First-principles data

r2SCAN+U predicts that K$_4$Mg$_3$VF$_{12}$ [Im$\bar{3}$m] has a bulk modulus B of 78 GPa.
r2SCAN predicts that YPt7Sn2P2 [I4/mmm] (remark: metallic, and in good metals electrons carry most of the heat) has a Pugh's ratio B/G of 2.95, a speed of sound (longitudinal) of 4.09 km/s, a transverse sound velocity of 1.98 km/s, an average speed of sound of 2.22 km/s, a Debye temperature θ$_D$ of 247 K and a minimum lattice thermal conductivity of 0.63 W/mK.
r2SCAN predicts that Al$_4$NP$_2$As [Cm] has a mean atomic volume of 18.0 Å^3/atom.
r2SCAN+rVV10 predicts that non-crystalline SiBO$_x$N$_y$ (Si:B = 66:34, O:N = 87:13) (remark: a learned potential made the glass; the cells have voids) has a harmonic heat capacity at 500 K of 1.03 J g⁻¹ K⁻¹ and a harmonic heat capacity at 600 K of 1.11 J g⁻¹ K⁻¹.